crystal & symmetry & system & theory & volume [Å³ per atom] \\
\hline
tetragonal O4 Th1 Ti1 & No. 88 & - & r2SCAN+rVV10 & 13.0 \\
monoclinic At3 Ba6 P1 S2 & No. 12 & - & r2SCAN+rVV10 & 38.8 \\
MnNi7 & Fm-3m & at 8 GPa & MACE-MPA-0 (machine-learned potential) & 10.8 \\
cubic Al2 Au1 Li1 & No. 225 & - & r2SCAN & 14.9 \\